Simulation summary

| crystal | space group | theory | result |
|---|---|---|---|
| cubic perovskite lead(II) zirconate | - | vdW-DF-cx | unit-cell volume (5 atoms) 71.85 Å³ |
| Ca2IN | P63/mmc | SevenNet-0 (machine-learned potential) | unit-cell volume (Z = 2) 186.8 Å³ |